Computed values

formula	space group	functional	unit cell volume [Å³]	number of atoms in the cell
tetragonal N2 Nb1 Zr1	P4/mmm	PBEsol	44.51	4